Simulation summary

compound; symmetry; theory; result
rhombohedral BaTiO₃; -; PET-OMAD-S+D3(BJ) (machine-learned potential); unit cell volume (hexagonal axes, 15 atoms) 186.2 Å³
InAl2Sb3; Imm2; PET-OMat-S (machine-learned potential); "cell volume (Z = 2) 385.8 Å³; volume per atom 32.15 Å³"
ZnGa2SiN4; Pmm2; GGA-PBEsol; "unit-cell volume 87.20 Å³; number of formula units Z 1"
Pt₃Sn₂S₂; R-3m, rhombohedral; DFT-LDA; "unit cell volume (hexagonal axes) 403.9 Å³; number of formula units Z 3; volume per atom 19.24 Å³"
MgY2HfO6; R3; GGA-PBEsol; unit cell volume (hexagonal axes, Z = 3) 377.1 Å³
cuprite Cu₂O; -; rigid-ion Morse (force field); volume of the conventional unit cell (6 atoms) 77.88 Å³
BaTiS₃; R-3c, rhombohedral; MS1; conventional cell volume (hexagonal axes, Z = 6) 680.1 Å³
AgCl₂; C2/m, monoclinic; r2SCAN+rVV10; "conventional cell volume 143.5 Å³; number of formula units Z 2"
CuPt-ordered In₂PAs; R3m, rhombohedral; PET-OMat-S (machine-learned potential); unit cell volume (hexagonal axes, 12 atoms) 336.4 Å³
RuRh₃; Imm2, orthorhombic; GGA-PBE; conventional cell volume (Z = 2) 111.9 Å³
HfTa₄W; P4/mmm, tetragonal; r2SCAN+rVV10; "cell volume 108.5 Å³; number of formula units Z 1"
Cu₂SnTeS₂; Cc, monoclinic; r²SCAN; "cell volume V (Z = 4) 540.5 Å³; volume per atom 22.52 Å³"
Pd₃Ru₂NiSi₃; Pm, monoclinic; vdW-DF-C09; "volume of the conventional unit cell (9 atoms) 120.7 Å³; volume per atom 13.41 Å³"
Mg₂CdHgTe₂Se₂; P1, triclinic; GGA-PBEsol; "unit cell volume 243.4 Å³; number of formula units Z 1"
Cd3ZnS4; R3m; GGA-PBEsol; "volume of the conventional unit cell (hexagonal axes) 558.7 Å³; number of atoms in the cell 24"
Au₂SiTe₃; Cmc2₁, orthorhombic; SCAN+rVV10; "cell volume V (Z = 4) 719.1 Å³; volume per atom 29.96 Å³"
Ge₈SnSi; Cm, monoclinic; GGA-PBEsol; "cell volume V 471.4 Å³; number of atoms in the cell 20"
MnCo₄Ga₃; R-3m, rhombohedral; r2SCAN+rVV10; "volume of the unit cell (hexagonal axes) 276.3 Å³; number of formula units Z 3"
Mg₃Cd₃S₅Se; P3m1, trigonal; GGA-PBEsol; unit cell volume (Z = 1) 290.5 Å³
Ti4WB2HTe; I4/mcm; r²SCAN; volume of the unit cell (Z = 4) 452.2 Å³
NiTiTe₂; P-3m1, trigonal; r2SCAN+rVV10; "volume of the conventional unit cell 80.72 Å³; number of formula units Z 1; volume per atom 20.18 Å³"
RbKNb₂O₆; I4mm, tetragonal; MACE-MPA-0 (machine-learned potential); "unit cell volume 283.9 Å³; number of formula units Z 2; volume per atom 14.20 Å³"
SrIn₂N₂; R-3m, rhombohedral; r²SCAN; "cell volume (hexagonal axes) 264.0 Å³; number of atoms in the cell 15; volume per atom 17.60 Å³"
BaAs₂B₂O₇; R32, rhombohedral; PET-OMAD-S (machine-learned potential); "conventional cell volume (hexagonal axes) 464.4 Å³; number of formula units Z 3"
Ta4Cu3; P6/mmm; HSE; "volume of the conventional unit cell 107.3 Å³; number of atoms in the cell 7"
AlMo₄; I4/m, tetragonal; r2SCAN+SOC; volume of the unit cell (10 atoms) 154.3 Å³
ScAlN₂; P-4m2, tetragonal; r2SCAN+rVV10; "unit-cell volume 49.21 Å³; number of atoms in the cell 4"
SrAuAs; P6₃/mmc, hexagonal; HSE; volume of the unit cell (6 atoms) 149.2 Å³
As₈Te₃; R-3m, rhombohedral; r2SCAN+D3(BJ); "conventional cell volume (hexagonal axes) 796.6 Å³; number of formula units Z 3"
Rb₂Pd₃S₄; P6₂22, hexagonal; HSEsol; "unit-cell volume (Z = 3) 655.0 Å³; volume per atom 24.26 Å³"
fcc Al; -; OFR2; unit cell volume (4 atoms) 63.56 Å³
Ag₂Cl₃; R-3c, rhombohedral; PET-OMAD-S (machine-learned potential); "unit-cell volume (hexagonal axes) 655.1 Å³; number of formula units Z 6; volume per atom 21.84 Å³"